First-principles data

At the DFT (r2SCAN) level, Ge3 Sb1 Sc8 Te4 (space group R-3m) shows an average Sc Bader charge of 1.60 e, an average Ge Bader charge of -1.94 e, an average Sb Bader charge of -1.65 e and an average Te Bader charge of -1.33 e.
At the DFT (r2SCAN) level, Ca1 Pt1 Ti1 (space group P4/nmm) shows a G of 29.4 GPa, an E of 78.1 GPa, a Poisson's ratio σ of 0.33, a mass per unit volume of 6.91 g/cm³, a bulk modulus −V(∂P/∂V) of 73.8 GPa and a universal anisotropy index (5G_V/G_R + K_V/K_R − 6) of 0.20.
According to r²SCAN+U shifted to the HSE06 gap, Ca2 K3 O6 W1 (space group C2/m) has a theoretical absorption edge offset above E_g of 0.18 eV, an E_onset (direct absorption, α = 10/μm) of 4.48 eV, an absorption coefficient at 589 nm from direct transitions of 0.82 per μm and an ideal solar cell efficiency η (thickness L = 0.5 μm, direct absorption) of 11.8 %.
At the r²SCAN+rVV10 with HSE06 band edges level, orthorhombic BaZnOS(010) on top of tetragonal CuAlS2(101) shows a VBO (BaZnOS − CuAlS2) of -1.51 eV and a CBO (BaZnOS − CuAlS2) of -1.26 eV.